Calculated properties

- NiTa2Se6 (C2/m, monoclinic): rVV10 unit cell volume (Z = 2) 406.5 Å³
- Gd3YO6 (Cmc2_1, orthorhombic): DFT-r2SCAN unit cell volume (40 atoms) 586.0 Å³, volume per atom 14.65 Å³
- Cu5AgP2 (R3m, rhombohedral): r2SCAN+rVV10 unit cell volume (hexagonal axes) 345.4 Å³, number of formula units Z 3
- Na2PtI6 (R-3, rhombohedral): rev-vdW-DF2 unit cell volume (hexagonal axes, Z = 3) 947.1 Å³, volume per atom 35.08 Å³
- SrMg2N2 (P-3m1): AM05 unit cell volume (Z = 1) 71.58 Å³, volume per atom 14.32 Å³
- NiRhAs (P4/nmm, tetragonal): rev-vdW-DF2 unit cell volume 79.32 Å³, number of formula units Z 2
- Na3Li3Sc2F12 garnet: DFT-r2SCAN unit cell volume 1946 Å³, number of formula units Z 8, volume per atom 12.16 Å³
- NaGaSb4 (Pnma): r2SCAN+rVV10 unit cell volume (Z = 4) 722.9 Å³